Simulation summary

## orthorhombic Pb3CdSe4 (Amm2)
GW (G0W0 from HSE06) results
remark: doubtful
Im(ñ) at 589 nm: 0.736